Computed values

| Formula | Space group | System | Functional | off-diagonal fraction κ_OD/κ_L at room temperature (phonon Boltzmann transport, MLFF) [%] | Proportion of heat-carrying phonon scattering due to 4-phonon interactions at room temperature (Peierls-Boltzmann equation, machine-learning force field) [%] | Phonon mean free path at 50% cumulative lattice thermal conductivity at room temperature (BTE, machine-learning potential) [nm] | a-axis lattice thermal conductivity at room temperature (BTE, machine-learned potential) [W/(m·K)] | MLIP-BTE κ_l ∥ b at room temperature [W/(m·K)] | Lattice contribution to the c-axis thermal conductivity at room temperature from Boltzmann transport theory with a machine learning potential (MLP) [W/(m·K)] |
|---|---|---|---|---|---|---|---|---|---|
| La2ZnPtO6 | P2_1/c | temperature: 300 | Boltzmann equation in PET-MAD, on a structure that the potential relaxed and DFT didn't | 10.45 | 5.2 | 29.6 | 3.46 | 3.34 | 4.24 |
| FeAlO3 | R-3 | temperature: 300 | Boltzmann equation in PET-OMat, on a structure that the potential relaxed and DFT didn't | 3.26 | 3.7 | 45.0 | 13.96 | 13.96 | 15.51 |
| Be4SiAs2Se3 | I-4m2 | temperature: 300 | Boltzmann equation in PET-MAD, on a structure that the potential relaxed and DFT didn't | 0.20 | 9.4 | 143.4 | 84.00 | 84.00 | 51.24 |
| GdYCO2N2 | P3m1 | temperature: 300 | Boltzmann equation in PET-OMat, on a structure that the potential relaxed and DFT didn't | 3.33 | 12.2 | 20.6 | 6.30 | 6.30 | 3.96 |
| GeSi3As2 | C2/m | temperature: 300 | Boltzmann equation in PET-MAD, on a structure that the potential relaxed and DFT didn't | 0.31 | 5.9 | 208.7 | 9.77 | 42.20 | 19.28 |
| beta-distrontium silicate | - | temperature: 300 | Boltzmann equation in PET-MAD, on a structure that the potential relaxed and DFT didn't | 28.42 | 10.5 | 9.5 | 1.51 | 2.13 | 1.26 |